DFT results

amorphous Fe-B-Cr (32 at.% B and 9 at.% Cr, balance Fe) | r2SCAN meta-GGA (remark: a learned potential made the glass) | density: 7.01 g/cm³
NiTaO4 (I41md) | r2SCAN with the gap of HSE06, with independent particles | optical constant k of the film at 365 nm: 0.69 | n_film(365 nm): 2.19
PdTe2 (P-3m1), -1% uniaxial strain along [11-20] | r2SCAN meta-GGA | D(E) averaged from about 0.2 eV below to about 0.2 eV above EF: 0.460 states/eV per atom | mean magnitude of the group velocity on the Fermi surface: 6.527 10⁵ m/s | strain energy Es: 0.582 meV atom⁻¹ | σ_uniaxial (tensile > 0): -0.819 GPa
CoGa2Al (Cmcm) | r2SCAN meta-GGA | volume scaling exponent of the magnetic moment: 2.58 | B: 114 GPa
Hf2CN4 (P-3m1) | DFT-LDA | average volume per atom: 11.8 Å³/atom
K₃MnCrO₈ (R3m), interstitial Mn, chemical potential limit: equilibrium with host decomposition phases | r2SCAN with HSE06 band edges (remark: further charges may be stable) | E_f(q = +3, EF = E_VBM): 1.93 eV | E_f(q = +1, EF = E_VBM): 1.96 eV
F-43m InP(100)/P-4m2 InGaP₂(001) [zincblende (100)], coincidence cell 4 | r2SCAN+rVV10 | shortest interatomic distance across the interface: 2.38 Å
HfTaSe₄ (P2/m) | r2SCAN+rVV10 | average volume per atom: 23.6 Å³/atom
SrPd₂Al₉ (I4₁/amd) | r2SCAN meta-GGA | theoretical E_gap: 0.00 eV
HoOCl (P4/nmm), electrons as charge carriers | r2SCAN with spin–orbit coupling | (PF/τ)_max (300 K): 13 ×10¹⁰ W/(m K² s) | (PF/τ)_max (600 K): 47 ×10¹⁰ W/(m K² s) | (PF/τ)_max (900 K): 82 ×10¹⁰ W/(m K² s)
Ba₃Sr₂Pd₂ (C2/m) | r2SCAN meta-GGA | average partial charge on barium by Bader partitioning: 0.88 e | average partial charge on strontium by Bader partitioning: 0.67 e | average partial charge on palladium by Bader partitioning: -1.99 e
BaCaZn2Ga2 (P-3m1) | r2SCAN meta-GGA | average partial charge on barium by Bader partitioning: 1.23 e | average partial charge on calcium by Bader partitioning: 1.32 e | average partial charge on zinc by Bader partitioning: -0.49 e | average partial charge on gallium by Bader partitioning: -0.78 e
KSr₂PuBr₈ (P2/m) | r2SCAN+rVV10 | conduction-band effective mass along the [10−1] axis: 14 m₀
CsMgMnCl6 (C2) | r2SCAN+U+rVV10 | Mn local moment: 3.78 μB
amorphous ZTO (Zn:Sn = 57:43) | r2SCAN+rVV10 (remark: a learned potential made the glass; this method failed its lab check; its conductivities tend to be low) | κAF(600 K): 0.921 W/(m K)
Hf3Zr3AlBi2 (P-62m), neutral Al-on-Bi antisite, 27-atom cell | BEEF-vdW | D(E) averaged from about 0.4 eV below to about 0.4 eV above EF: 0.604 states/eV per atom
MgCrF₆ (R-3), (10-11) surface, top layer a half layer of Mg, then F, from the bulk band edges | HSE06 hybrid DFT | surface ionization energy: 10.72 eV
Fm-3m TaC(100) on a P4₂/ncm AuBr(001) substrate | r2SCAN+rVV10 with HSE06 band edges (remark: this method failed a lab check: a barrier's change between two metals on one substrate) | ΦBn: 0.66 eV | ΦBp: 1.84 eV
C11H6ClO3P (P-1), at 1.5 GPa | HSE06+D3(BJ) | theoretical minimum direct band gap: 3.281 eV
ZrCoRhSi₂ (I-4m2) | r2SCAN meta-GGA | electric field gradient Vzz at Zr: -1.50 ×10²¹ V/m² | quadrupole asymmetry parameter for zirconium: 0.07 | abs(CQ) for Zr: 6.38 MHz | highest Zr NQR frequency: 1.91 MHz | electric field gradient Vzz at Co: 0.49 ×10²¹ V/m² | quadrupole asymmetry parameter for cobalt: 0.72
BaNbAuAs₂ (I-4m2), fixed BaNbNiAs₂ cell | rSCAN | D(E) averaged from about 0.2 eV below to about 0.2 eV above EF: 0.832 states/eV per atom
alpha-SnS | HSE06 hybrid DFT | theoretical minimum direct band gap: 1.737 eV; vs expt.: smallest direct gap = 1.3 eV (orthorhombic)
Mn₂Au₃ (I4/mmm), +3% (001) biaxial strain | PBEsol+DMFT | maximum long-time d-shell magnetic moment in the paramagnetic phase: 3.869 μB | largest instantaneous d-shell magnetic moment: 3.957 μB
CdGeAsP (Cc) | r2SCAN with spin–orbit coupling (remark: The undoped crystal's own electrons and holes change the coefficient by 10 μV/K or more up to 10¹⁸ per cm³ at 900 K, and the second set's often at heavier doping and lower temperature too. Those values hang on the gap, and on giving electrons and holes the same relaxation time. r2SCAN usually makes a gap too narrow. HSE06 gives these bands a gap of 1.06 eV) | 600 K conductivity-to-relaxation-time ratio (undoped): 0.0048 ×10¹⁸ per Ω m s | 900 K conductivity-to-relaxation-time ratio (undoped): 0.076 ×10¹⁸ per Ω m s
BaNd₂In₂O₇ (P4₂/mnm) | r2SCAN meta-GGA | density of states effective mass for electrons: 0.38 m₀ | effective DOS Nc (T = 300 K): 5.8e+18 per cm³ | energy separation between the two lowest conduction bands: 0.20 eV | effective mass of holes: 1.0 m₀ | hole DOS mass mdh: 2.6 m₀ | valence-band effective DOS at room temperature: 1.1e+20 per cm³
Fr₂Te₃ (Cc), As incorporated on the Te sublattice (5-fold site), 1/18 substitution | DD-RSH-CAM (remark: doubtful) | theoretical widest DOS gap near the Fermi level EF: 0.916 eV | theoretical energy gap between occupied and unoccupied states: 0.916 eV
CaIn₂O₄ (Fd-3m), Ca antisite on the In site, in the growth regime where the defect forms most readily | r2SCAN with HSE06 band edges (remark: further charges may be stable) | formation energy (EF = Eg/2): 1.10 eV
SiC (P3m1), +3% biaxial strain in the (11-20) plane, other dimensions held | BEEF-vdW | strain energy Es: 30.87 meV atom⁻¹ | ⟨σ∥⟩ (tension positive): 14.94 GPa
ScCu₄Zn₈ (I4/mmm) | r2SCAN meta-GGA | real dielectric function ε1(633 nm): -14 | Im(ε) at 633 nm: 13
CuMoF₆ (P-1) | HSE06 hybrid DFT | maximum absolute local magnetic moment on Mo (atomic-sphere integration): 1.06 μB | maximum absolute local magnetic moment on Cu (atomic-sphere integration): 0.82 μB
rhombohedral Bi | r2SCAN, Reuss's bound, as under hydrostatic pressure | bulk modulus B: 24 GPa; vs expt.: bulk modulus = 31.5 GPa (I)
MoFe₄Au (F-43m), +2% (001) biaxial strain | TM (remark: doubtful) | D(E) averaged from about 0.2 eV below to about 0.2 eV above EF: 0.656 states/eV per atom | spin polarisation in the vicinity of the Fermi level: 8.56 % | highest spin magnetic moment among all atomic sites: 1.918 μB